Simulation summary

We ran r2SCAN on rhombohedral Ba2BiCdO6 [R-3, no. 148] and found that its current spin polarization P (majority minus minority) is 0.00 %, its smallest principal value of the plasma frequency tensor is 2.42 eV, its largest principal plasma frequency is 2.66 eV, its electron mean free path–resistivity product λρ_0 is 25.4 10⁻¹⁶ Ω m², its best-axis ρλ product is 23.2 10⁻¹⁶ Ω m² and its ρ × λ (worst-case axis) is 26.6 10⁻¹⁶ Ω m².